Formula, Symmetry, Method, Result
Sr2PtO3, Ama2, r2SCAN+rVV10, unit cell volume (Z = 4) 382.6 Å³; volume per atom 15.94 Å³
Ca₃In₂, P4/mbm, SevenNet-l3i5 (machine-learned potential), cell volume 320.8 Å³; number of formula units Z 2
Cu2ZnSnSe3S, Cm, r2SCAN, unit cell volume 355.7 Å³; number of atoms in the cell 16
Sc2Ge3Te, Cmcm, r2SCAN+rVV10, unit cell volume 482.2 Å³; number of atoms in the cell 24
TaNb2MoCo8, P-4m2, PBE, unit cell volume (12 atoms) 150.4 Å³; volume per atom 12.53 Å³
lithium tantalate (LiTaO₃), R3̄c, PBEsol, volume of the conventional unit cell (hexagonal axes) 318.1 Å³; number of atoms in the cell 30
Cs₂Hg₆S₇, P4₂nm, r2SCAN+rVV10, volume of the unit cell (Z = 2) 818.7 Å³
Rb2MnS6, R-3, r2SCAN, "unit-cell volume (hexagonal axes, 27 atoms) 621.8 Å³"
P₂Rh₃Y, C2/m, r2SCAN, cell volume (36 atoms) 553.0 Å³
MgNaSb, F4̄3m, r2SCAN, unit cell volume (Z = 4) 332.9 Å³
Ga₂O₅Si, Pnnm, PBE, unit-cell volume 388.6 Å³; number of formula units Z 4
O₂SnZn, P2₁/m, vdW-DF-cx, unit cell volume 122.4 Å³; number of formula units Z 2
vacancy-ordered double perovskite Cs2TeCl6, Fm-3m, PET-OMAD-S (machine-learned potential), unit-cell volume 1137 Å³; number of atoms in the cell 36
F₃Xe, P2₁/c, PET-MAD-S 1.6+D3(BJ) (machine-learned potential), volume of the conventional unit cell 290.2 Å³; number of atoms in the cell 16; volume per atom 18.14 Å³
beta-cadmium tellurite, Pnma, revPBE, cell volume V 1344 Å³; number of formula units Z 16
VW2MoSi8, P2/m, r2SCAN, cell volume (12 atoms) 158.6 Å³; volume per atom 13.22 Å³